DFT results

Q: What does DFT (r2SCAN) give for intermetallic Ca₄Tl₃Sn in P4/mmm, No. 123?
A: The unit cell volume is 229.2 Å³ and the number of formula units Z is 1.

Task: estimate the hybrid DFT (HSE06) result for KInSe₂ (potassium indium selenide) in C2/c, No. 15.
Answer: unit cell volume 2087 Å³ and number of atoms in the cell 64